First-principles data

Calculations on Tl₇Fe₂F₁₁ (space group No. 12) with r2SCAN+U yield a conventional cell volume (40 atoms) of 728.0 Å³.

With r2SCAN meta-GGA, we obtain for RuNi₂Ga₃ (space group No. 123) a conventional cell volume (6 atoms) of 75.04 Å³.

With DFT-LDA, we obtain for ScTlS₂ (space group No. 194) a conventional cell volume of 172.0 Å³ and a number of formula units Z of 2.

With r2SCAN meta-GGA, we obtain for SnPb₂SiGe₄ (space group No. 38) a conventional cell volume of 450.8 Å³ and a number of formula units Z of 2.

Calculations on ordered Ge₀.₂₅Sn₀.₇₅O₂ (space group No. 10) with SevenNet-l3i5+D3(BJ) (machine-learned potential) yield a conventional cell volume (12 atoms) of 140.2 Å³.

Calculations on Ta₄CuAg₃Al₄ (space group No. 10) with MACE-MPA-0 (machine-learned potential) yield a conventional cell volume (Z = 1) of 190.9 Å³ and a volume per atom of 15.91 Å³.

Calculations on BaSrScAlTe₅ (space group No. 36) with r2SCAN meta-GGA yield a conventional cell volume of 1217 Å³ and a number of formula units Z of 4.

Calculations on InGeGaTe3 (space group Fmm2) with r2SCAN meta-GGA yield a conventional cell volume of 676.2 Å³ and a number of atoms in the cell of 24.

With r2SCAN+rVV10, we obtain for PbCu2HgTeSe3 (space group Cm) a conventional cell volume of 422.6 Å³ and a number of atoms in the cell of 16.

With r2SCAN meta-GGA, we obtain for Co₂Ni₂Be (space group No. 139) a conventional cell volume of 99.10 Å³ and a number of atoms in the cell of 10.

Calculations on TlAlTe₂ (space group No. 140) with r2SCAN+rVV10 yield a conventional cell volume of 495.5 Å³ and a number of formula units Z of 4.

Calculations on AuSn (space group No. 156) with PET-OMAD-S (machine-learned potential) yield a conventional cell volume (12 atoms) of 284.0 Å³ and a volume per atom of 23.66 Å³.